Calculated properties

Q: What does r2SCAN give for the (311) surface of double perovskite Ba2YSbO6 (Fm-3m) (remark: may be polar)?
A: The specific surface energy is 1.50 J m⁻².

Task: estimate the r²SCAN+rVV10 result for a K8CsBr(10-13) slab (P3m1, trigonal).
Answer: specific surface energy 0.15 J m⁻²

Task: estimate the r²SCAN+rVV10 result for a CuYI(0001) slab (P-3m1, trigonal).
Answer: specific surface energy 0.12 J m⁻²

Q: What does r2SCAN give for an α-alumina(11-23) slab (R-3c, rhombohedral)?
A: The specific surface energy is 2.16 J m⁻².
As measured, Al2O3 (R-3c) has a mean surface energy of 1 J/m² (from equilibrium with liquid nickel, sessile drop).

Task: estimate the r²SCAN+rVV10 result for a Na2CsSbSe4(110) slab (I-42m, tetragonal).
Answer: specific surface energy 0.33 J m⁻²

Q: What does r2SCAN give for a SnCa3Te4(001) slab (P4/mmm, tetragonal)?
A: The specific surface energy is 0.28 J m⁻².

Q: What does r2SCAN give for a Ga4CuNa3Si8O24(001) slab (P2, monoclinic)?
A: The specific surface energy is 1.10 J m⁻².

Q: What does PBEsol give for the (010) surface of MgCN2 (Pnma) (4.9 Å film)?
A: The specific surface energy is 0.81 J m⁻².

Q: What does r2SCAN give for a chalcopyrite cadmium tin arsenide(102) slab?
A: The specific surface energy is 0.59 J m⁻².

Q: What does r2SCAN give for an ordered TiGe1.5Si0.5(001) slab (C2221, orthorhombic)?
A: The specific surface energy is 1.74 J m⁻².

Task: estimate the r²SCAN+rVV10 result for the (001) surface of RbBiSiS4 (P21/c) (ending in Rb over S).
Answer: specific surface energy 0.26 J m⁻²

Task: estimate the r2SCAN result for an Al2BeGe2O8(112) slab (I41/acd, tetragonal).
Answer: specific surface energy 1.90 J m⁻²

Q: What does r2SCAN give for a CuHo5S4(101) slab (C2/m, monoclinic)?
A: The specific surface energy is 0.82 J m⁻².

Task: estimate the HSE06 result for a NiPtCo4(11-20) slab (P6/mmm, hexagonal) (8.0 Å thick film) (remark: doubtful: it includes the strain energy of another functional's geometry).
Answer: specific surface energy 1.62 J m⁻²

Task: estimate the r2SCAN result for an IrRhTaYSb2(103) slab (I212121, orthorhombic).
Answer: specific surface energy 1.70 J m⁻²

Q: What does r2SCAN give for a Cd6GeO8(331) slab (Fm-3m, cubic) (remark: may be polar)?
A: The specific surface energy is 1.35 J m⁻².

Q: What does r²SCAN+rVV10 give for an ordered AgTe0.5S1.5(111) slab (Cc, monoclinic)?
A: The specific surface energy is 0.44 J m⁻².

Task: estimate the r2SCAN result for a Co3NiCa4Si8O24(012) slab (P1, triclinic).
Answer: specific surface energy 1.02 J m⁻²

Q: What does r2SCAN give for a SnFeNb(331) slab (F-43m, cubic)?
A: The specific surface energy is 1.97 J m⁻².

Task: estimate the r²SCAN+rVV10 result for an Al2Ag2SeS3(110) slab (C2, monoclinic).
Answer: specific surface energy 0.63 J m⁻²

Task: estimate the r²SCAN+rVV10 result for a TlSc3O(221) slab (Pm-3m, cubic).
Answer: specific surface energy 1.50 J m⁻²

Task: estimate the r²SCAN+rVV10 result for a CdSrFr4Te4(010) slab (I222, orthorhombic).
Answer: specific surface energy 0.18 J m⁻²

Q: What does r2SCAN give for a SnHgAs2(211) slab (I-42d, tetragonal)?
A: The specific surface energy is 0.45 J m⁻².

Task: estimate the r2SCAN result for a Ru6Nb7B8(10-11) slab (P6/m, hexagonal).
Answer: specific surface energy 3.32 J m⁻²